Q: What does r2SCAN+rVV10 shifted to the HSE06 gap give for LiSc2Br6 (C2/c)?
A: The refractive index at long wavelengths is 2.13, the electronic permittivity is 4.52, the refractive index at 589 nm is 2.64, the birefringence at long wavelengths is 0.415, the birefringence at 589 nm is 2.363 and the onset of direct absorption at 1 per μm is 1.65 eV.

Task: estimate the r2SCAN shifted to the HSE06 gap result for Ge1 O6 Pd1 Ru1 (P42nm, no. 102).
Answer: refractive index at long wavelengths 2.98, electronic permittivity 8.88, refractive index at 589 nm 3.92, birefringence at long wavelengths 0.294, birefringence at 589 nm 0.632 and onset of direct absorption at 1 per μm 1.97 eV

Task: estimate the r2SCAN shifted to the HSE06 gap result for Lu1 O3 Y1 (P63/mmc, no. 194).
Answer: refractive index at long wavelengths 1.91, electronic permittivity 3.64, refractive index at 589 nm 1.94, birefringence at long wavelengths 0.060, birefringence at 589 nm 0.064 and Abbe number 45

Task: estimate the r2SCAN+rVV10 shifted to the HSE06 gap result for C17H23NO4 (P1).
Answer: refractive index at long wavelengths 1.67, electronic permittivity 2.79, refractive index at 589 nm 1.69, birefringence at long wavelengths 0.114, birefringence at 589 nm 0.127 and Abbe number 44

Q: What does r2SCAN shifted to the HSE06 gap + SOC give for Ba2 Cd2 O2 Se1 Te1 (P3m1, no. 156)?
A: The refractive index at long wavelengths is 2.28, the electronic permittivity is 5.22, the refractive index at 589 nm is 2.44, the birefringence at long wavelengths is 0.152, the birefringence at 589 nm is 0.210 and the onset of direct absorption at 1 per μm is 2.65 eV.